Simulation summary

We ran r2SCAN+rVV10 on CsK2Pd4Sn2 (space group Fmm2) and found that its unit cell volume is 1279 Å³ and its number of atoms in the cell is 36.

We ran PET-OMAD-S (machine-learned potential) on In4P3Bi (space group I-42m) and found that its unit cell volume (Z = 2) is 447.9 Å³.